DFT results

## monoclinic ZnCd2Se3 (Cc, #9)
PBEsol results
conventional cell volume (Z = 4): 624.8 Å³